DFT results

GGA-PBEsol gives orthorhombic AlB2PAs2 in Imm2, no. 44 (+1% uniaxial deformation along [010]) a longest center-to-vertex distance in the Al coordination polyhedron of 2.447 Å and a mean transverse strain ε_trans of -0.204 %. r²SCAN gives CoNi3Al4 in Pmmm (+1% biaxial strain in the (100) plane) a longest center-to-vertex distance in the Al coordination polyhedron of 2.499 Å and a strain perpendicular to the (100) plane of -1.028 %. r²SCAN predicts that monoclinic Ti5Al2 in C2/m, no. 12 (3 GPa) has a longest center-to-vertex distance in the Al coordination polyhedron of 2.945 Å and a ΔV/V of -2.406 %.